crystal  symmetry  lab value  method  result
orthorhombic TiB  Cmcm  TiB (Pnma): Sommerfeld coefficient = 2.96 mJ/(mol K²)  PBEsol+DMFT  coefficient of the T-linear term in the electronic heat capacity 2.694 mJ/(mol K²)
orthorhombic Zr5C4O  Immm  -  r2SCAN  E_above_hull 13 meV per atom; cohesive energy E_c 7.60 eV/atom; DOS at the Fermi level 0.20 per eV per atom; bare Sommerfeld coefficient 4.7 mJ/(mol K²); density 6.69 g/cm^3
Ba7Pd5  C2/m  -  r2SCAN  E_above_hull 38 meV per atom; cohesive energy E_c 3.38 eV/atom; DOS at the Fermi level 0.50 per eV per atom; bare Sommerfeld coefficient 14.0 mJ/(mol K²); density 5.61 g/cm^3
tetragonal Al3Zn5Ca2  P-4m2  -  r2SCAN  E_above_hull 76 meV per atom; cohesive energy E_c 2.48 eV/atom; DOS at the Fermi level 0.39 per eV per atom; bare Sommerfeld coefficient 9.3 mJ/(mol K²); density 4.20 g/cm^3